Calculated properties

crystal & space group & case & method & result & experiment \\
\hline
Zr3Ga & Pm-3n & - & DFT-PBEsol & lowest zone-centre optic mode frequency (negative when imaginary) 118.5 cm-1; coefficient of linear expansion at room temperature averaged over the three principal axes 9.243 10⁻⁶/K; Grüneisen constant γ at room temperature 1.493; isobaric heat capacity C$_p$ at room temperature 99.92 J/(mol K); S_298.15 148.20 J/(mol K) & - \\
α-elemental boron (B) & - & at a pressure of 7.5 GPa & DFT-r2SCAN & lowest zone-centre optic mode frequency (negative when imaginary) 501.6 cm-1; coefficient of linear expansion at room temperature averaged over the three principal axes 2.949 10⁻⁶/K; linear thermal expansion coefficient perpendicular to the c axis at room temperature 3.172 10⁻⁶/K; c-axis coefficient of thermal expansion (CTE) at room temperature 2.502 10⁻⁶/K; Grüneisen constant γ at room temperature 0.875; isobaric heat capacity C$_p$ at room temperature 10.39 J/(mol K) & B (phase not stated) at ambient pressure: linear thermal expansion coefficient = 5 10⁻⁶/K (273 to 373 K), linear thermal expansion coefficient = 5 10⁻⁶/K (296 K, boron fibre, density 2.4 g/cm3); B (β, R-3m) at ambient pressure: Grüneisen parameter = 1 (high-temperature limit, thermal expansion data); B (β-rhombohedral, R-3m) at ambient pressure: heat capacity = 2.65 cal/(mol K) (298 K) \\
NiAl$_5$ & P4/mmm & - & DFT-PBEsol & lowest zone-centre optic mode frequency (negative when imaginary) 77.29 cm-1; coefficient of linear expansion at room temperature averaged over the three principal axes 16.58 10⁻⁶/K; Grüneisen constant γ at room temperature 1.918; isobaric heat capacity C$_p$ at room temperature 140.76 J/(mol K); S_298.15 156.90 J/(mol K) & - \\
Y2ZrP3 & I4/mmm & - & DFT-r2SCAN & lowest zone-centre optic mode frequency (negative when imaginary) 106.5 cm-1; coefficient of linear expansion at room temperature averaged over the three principal axes 9.191 10⁻⁶/K; Grüneisen constant γ at room temperature 1.625; isobaric heat capacity C$_p$ at room temperature 138.54 J/(mol K); S_298.15 169.44 J/(mol K) & - \\
ordered Ge$_{0.5}$Sn$_{0.5}$O$_2$ & Cmmm & - & DFT-PBEsol & lowest zone-centre optic mode frequency (negative when imaginary) 116.6 cm-1; coefficient of linear expansion at room temperature averaged over the three principal axes 4.525 10⁻⁶/K; Grüneisen constant γ at room temperature 0.997; isobaric heat capacity C$_p$ at room temperature 55.08 J/(mol K); S_298.15 50.79 J/(mol K) & - \\
Ga2Al2As3Sb & Cmm2 & - & PET-OMAD-S (machine-learned potential) & lowest zone-centre optic mode frequency (negative when imaginary) 63.36 cm-1; coefficient of linear expansion at room temperature averaged over the three principal axes 4.194 10⁻⁶/K; Grüneisen constant γ at room temperature 0.487; isobaric heat capacity C$_p$ at room temperature 183.60 J/(mol K); S_298.15 259.20 J/(mol K) & - \\
GeSi$_2$ & I$\bar{4}$m2 & - & DFT-r2SCAN & lowest zone-centre optic mode frequency (negative when imaginary) 108.5 cm-1; coefficient of linear expansion at room temperature averaged over the three principal axes 3.865 10⁻⁶/K; Grüneisen constant γ at room temperature 0.624; isobaric heat capacity C$_p$ at room temperature 62.70 J/(mol K); S_298.15 67.59 J/(mol K) & - \\
ordered Hf$_{0.5}$Zr$_{0.5}$O$_2$ & Cmmm & - & DFT-r2SCAN & lowest zone-centre optic mode frequency (negative when imaginary) 113.8 cm-1; coefficient of linear expansion at room temperature averaged over the three principal axes 2.572 10⁻⁶/K; Grüneisen constant γ at room temperature 0.674; isobaric heat capacity C$_p$ at room temperature 57.69 J/(mol K); S_298.15 58.74 J/(mol K) & - \\